{"compound": "CuIn₂AsTe₂ (010) surface", "space_group": "Imm2", "method": "r²SCAN+rVV10", "valence band maximum below the vacuum level [eV]": 4.43}
{"compound": "CdSnGe₂O₆ (001) surface", "space_group": "C2/c", "system": "film thickness 7.9 Å", "method": "DFT-HSE06", "valence band maximum below the vacuum level [eV]": 5.82}
{"compound": "calcium dioxide (10-1) surface", "space_group": "C2/c", "system": "O termination above Ca, from the bulk band edges", "method": "DFT-r2SCAN", "valence band maximum below the vacuum level [eV]": 5.33}
{"compound": "Sr₃Nb₂O₈ (01-12) surface", "space_group": "R-3m", "system": "O termination above SrO, from the bulk band edges", "method": "DFT-r2SCAN", "valence band maximum below the vacuum level [eV]": 6.17}
{"compound": "Cu₂TiTe₃", "space_group": "P2₁/m", "system": "two-dimensional structure, 1 monolayer", "method": "HSE12s", "valence band maximum below the vacuum level [eV]": 4.74}
{"compound": "zircon-type tantalum orthoborate (110) surface", "system": "2 O termination above TaB, from the bulk band edges", "method": "DFT-r2SCAN", "valence band maximum below the vacuum level [eV]": 8.58}
{"compound": "calcium gallogermanate (20-1) surface", "space_group": "C2", "system": "O termination above Ge, from the bulk band edges", "method": "DFT-HSE06", "valence band maximum below the vacuum level [eV]": 8.29}
{"compound": "In2Al2PAs3", "space_group": "P3m1", "system": "(11-20) surface, 4.1 Å film", "method": "DFT-HSE06", "valence band maximum below the vacuum level [eV]": 6.03}
{"compound": "wolframite-type ScNbO4", "space_group": "P2/c", "system": "(010) surface, ending in 2 O over Sc, from the bulk band edges", "method": "DFT-HSE06", "valence band maximum below the vacuum level [eV]": 8.06}
{"compound": "ferroelectric LiNbO3", "space_group": "R3c", "system": "(11-20) surface, ending in half a plane of O over half a plane of O and O, from the bulk band edges", "method": "DFT-HSE06", "valence band maximum below the vacuum level [eV]": 9.23}
{"compound": "AuSeO₃ (010) surface", "space_group": "P-1", "method": "r²SCAN+rVV10", "valence band maximum below the vacuum level [eV]": 6.23}
{"compound": "Be2SiC2", "space_group": "P42/nmc", "system": "(102) surface", "method": "DFT-r2SCAN", "valence band maximum below the vacuum level [eV]": 3.80}
{"compound": "strontium iron niobate (100) surface", "space_group": "Fm-3m", "system": "Sr₂O₂ termination above FeNbO₄, from the bulk band edges", "method": "r²SCAN+U", "valence band maximum below the vacuum level [eV]": 4.27}
{"compound": "TlSe-type thallium indium telluride (100) surface", "method": "r²SCAN+rVV10", "valence band maximum below the vacuum level [eV]": 5.52}
{"compound": "half-Heusler titanium cobalt antimonide (100) surface", "space_group": "F-43m", "system": "a half layer of Co termination above TiSb, from the bulk band edges", "method": "DFT-HSE06", "valence band maximum below the vacuum level [eV]": 4.37}
{"compound": "Cu₃GaAl₂Se₆ (001) surface", "space_group": "C2", "system": "CuAlSe₂ termination above CuGaSe₂, CuAlSe₂ and CuAlSe₂, from the bulk band edges", "method": "DFT-HSE06", "valence band maximum below the vacuum level [eV]": 5.86}
{"compound": "ordered Ga₀.₂Al₀.₈N (001) surface", "space_group": "Immm", "system": "film thickness 14.4 Å", "method": "DFT-PBEsol", "valence band maximum below the vacuum level [eV]": 4.58}
{"compound": "ordered Mg₀.₂₅Hg₀.₇₅Se (110) surface", "space_group": "P-43m", "system": "MgHgSe₂ termination above Hg₂Se₂, from the bulk band edges", "method": "DFT-HSE06", "valence band maximum below the vacuum level [eV]": 5.97}
{"compound": "Y₂VO₄(PO₄)", "space_group": "I-4m2", "system": "(110) surface plane, 2 O termination above YP, from the bulk band edges", "method": "DFT-r2SCAN", "valence band maximum below the vacuum level [eV]": 7.88}
{"compound": "Tl5Te2Cl", "space_group": "I4/mcm", "system": "(001) surface, ending in half a plane of Cl over 2 Tl, from the bulk band edges", "method": "DFT-HSE06", "valence band maximum below the vacuum level [eV]": 3.93}
{"compound": "SrSn₂O₃ (010) surface", "space_group": "Pnma", "method": "r²SCAN+rVV10", "valence band maximum below the vacuum level [eV]": 5.16}
{"compound": "Rb₂AlH₂F₃ (110) surface", "space_group": "Cmmm", "method": "DFT-r2SCAN", "valence band maximum below the vacuum level [eV]": 3.56}
{"compound": "ordered GeSe₀.₅Te₀.₅", "system": "two-dimensional structure, uniaxial Δa/a0 = +3%, with a the shortest lattice vector", "method": "DFT-PBEsol", "remark": "doubtful", "valence band maximum below the vacuum level [eV]": 4.36}
{"compound": "Y(SeO3)F", "space_group": "P21/m", "system": "(100) surface, ending in F over Se, from the bulk band edges", "method": "DFT-HSE06", "valence band maximum below the vacuum level [eV]": 8.52}
{"compound": "H-type lanthanum pyrosilicate (010) surface", "system": "O termination above SiO, from the bulk band edges", "method": "DFT-r2SCAN", "valence band maximum below the vacuum level [eV]": 7.17}
{"compound": "Sr₂FeO₃F (100) surface", "space_group": "P4/nmm", "system": "Sr₂FeO₃F termination above Sr₂FeO₃F, from the bulk band edges", "method": "DFT-HSE06", "valence band maximum below the vacuum level [eV]": 4.63}
{"compound": "Ba3NiSb2O9", "space_group": "P63/mmc", "system": "(10-11) surface, ending in BaO over half a plane of Ni and BaO, from the bulk band edges", "method": "r²SCAN+U", "valence band maximum below the vacuum level [eV]": 4.76}
{"compound": "Pb2InTe2I", "space_group": "Cmcm", "system": "(010) surface", "method": "r²SCAN+rVV10", "valence band maximum below the vacuum level [eV]": 4.06}
{"compound": "La2SnO2S3", "space_group": "Pnma", "system": "(010) surface, ending in half a plane of SnS over S, from the bulk band edges", "method": "DFT-r2SCAN", "valence band maximum below the vacuum level [eV]": 5.95}
{"compound": "HfTeHI", "space_group": "R3m", "system": "two-dimensional structure, 3L", "method": "r²SCAN+D3(BJ)", "remark": "doubtful", "valence band maximum below the vacuum level [eV]": 2.42}
{"compound": "TlPt₂Se₃ (0001) surface", "space_group": "P-3m1", "method": "DFT-r2SCAN", "valence band maximum below the vacuum level [eV]": 5.14}
{"compound": "Sr2AuBi", "space_group": "Fm-3m", "system": "(110) surface, 8.3 Å film", "method": "DFT-r2SCAN", "valence band maximum below the vacuum level [eV]": 3.16}